Q: What does HSE06 hybrid DFT give for a Mg-on-Li antisite (Mg<sub>Li</sub>) in H<sub>7</sub>LiMg<sub>2</sub>Ru in P6<sub>3</sub>/mmc, #194?
A: The donor level (+1/0) above E<sub>v</sub> is 4.50 eV and the donor level (+1/0) below E<sub>c</sub> is 0.05 eV.

Task: estimate the HSE06 + SOC result for electrons in BaTa2O3(PO4)2 in R-3m.
Answer: thermoelectric power (TEP) at 900 K with doping of 1e+18 per cubic centimetre -706 μV/K, thermoelectric power (TEP) at 900 K with doping of 1e+19 per cubic centimetre -508 μV/K, thermoelectric power (TEP) at 900 K with doping of 1e+20 per cubic centimetre -318 μV/K and thermoelectric power (TEP) at 900 K with doping of 1e+21 per cubic centimetre -174 μV/K

Task: estimate the HSE06 + SOC result for mobile holes (h⁺) in ordered CuAlSe<sub>0.5</sub>S<sub>1.5</sub> in C2, #5.
Answer: thermoelectric power (TEP) at 300 K with doping of 1e+18 per cubic centimetre 515 μV/K, thermoelectric power (TEP) at 300 K with doping of 1e+19 per cubic centimetre 322 μV/K, thermoelectric power (TEP) at 300 K with doping of 1e+20 per cubic centimetre 163 μV/K and thermoelectric power (TEP) at 300 K with doping of 1e+21 per cubic centimetre 87 μV/K

Q: What does r²SCAN's bands fitted to HSE06's (with spin-orbit coupling) give for S<sub>2</sub>Sc<sub>2</sub>Se<sub>3</sub>Te<sub>2</sub>Y<sub>2</sub> in P-1, #2 (temperature: 600, bands: hse06, carriers: holes, doping: 19)?
A: The HSE06 band gap of the underlying bands, including spin–orbit coupling is 0.57 eV.

Task: estimate the r2SCAN meta-GGA result for IrB in Cmcm.
Answer: superconducting Tc (mu* = 0.10) 0.00 K and superconducting Tc (mu* = 0.16) 0.00 K

Q: What does PET-OMat-S (machine-learned potential) give for Au<sub>4</sub>Mn<sub>2</sub>Ni<sub>3</sub> in C2/m, #12?
A: The volume is 15 Å^3/atom.

Task: estimate the PBEsol+SOC result for AuSiSr<sub>2</sub> in Amm2, #38.
Answer: DOS within ~0.2 eV of E<sub>F</sub> 0.556 states/eV per atom and average electron speed at the Fermi level 3.470 10⁵ m/s

Q: What does r²SCAN with HSE06 band edges give for N on O's site in aragonite CaCO3 in Pnma (site 8d at 0.09 0.03 0.82, in the growth that favours it most) (remark: further charges may be stable)?
A: The defect formation energy at mid-gap is 2.35 eV.

Q: What does r²SCAN+U and HSE06 give for Ag<sub>2</sub>F<sub>7</sub>NiSc in Imm2, #44?
A: The strongest IR peak position is 484 1/cm, the integrated intensity of the strongest infrared absorption band is 553 km/mol, the total infrared intensity is 3104 km/mol and the highest longitudinal-optic (LO) polar mode frequency is 593 1/cm.

Q: What does r2SCAN meta-GGA give for Ca<sub>2</sub>In<sub>3</sub>Zn in Cm, #8?
A: The stiffness coefficient c<sub>46</sub> is 7.8 GPa.

Q: What does r2SCAN meta-GGA give for Al<sub>8</sub>Cu<sub>4</sub>Ho in I4/mmm, #139?
A: The spectral width of the hyperbolic regime is 0.00 eV and the mean imaginary dielectric constant ε₂ due to interband transitions at wavelengths of 800 to 2500 nm is 59.

Q: What does r²SCAN+rVV10 give for non-crystalline Si<sub>0.54</sub>Al<sub>0.46</sub>O<sub>x</sub>N<sub>y</sub> (N/(N+O) = 0.41) (remark: a learned potential made the glass)?
A: The glass-limit thermal conductivity at 300 K from Cahill's formula is 1.4 W/m·K, the Cahill minimum lattice thermal conductivity κ<sub>min</sub> at high temperature is 2.0 W/m·K, the longitudinal sound velocity v<sub>l</sub> is 8.45 km/s and the shear wave velocity is 4.82 km/s.

Q: What does r2SCAN meta-GGA give for MgN<sub>4</sub>ReSr<sub>2</sub> in P2<sub>1</sub>/m, #11?
A: The size of the Re NMR quadrupolar coupling C<sub>Q</sub> is 679 MHz and the highest ν<sub>NQR</sub>(Re) is 184 MHz.

Task: estimate the HISS result for Cu<sub>5</sub>Ni in Cmmm, #65 (at 10 GPa).
Answer: volume 11 Å^3/atom

Task: estimate the r²SCAN+rVV10 result for NaPSn in P6<sub>3</sub>mc, #186 (at 600 K).
Answer: lattice thermal conductivity 1.8 W/m·K, lattice thermal conductivity κ<sub>l</sub> in the absence of isotopic disorder 1.8 W/m·K, lattice thermal conductivity at a grain size of 100 nm 1.5 W/m·K, lattice thermal diffusivity 1.1 mm²/s, isochoric heat capacity Cv 1.62 MJ/(m³ K) and heat-capacity-weighted anharmonic phonon linewidth as a percentage of frequency 7.2

Q: What does r2SCAN meta-GGA give for Fe<sub>5</sub>Si<sub>3</sub> in Im-3m, #229?
A: The number of 3d electrons per iron atom in filled states is 7.1, the DOS-weighted average of E − E<sub>F</sub> over occupied Fe 3d states is -2.46 eV, the number of 3p electrons per silicon atom in filled states is 2.9 and the DOS-weighted average of E − E<sub>F</sub> over occupied Si 3p states is -5.46 eV.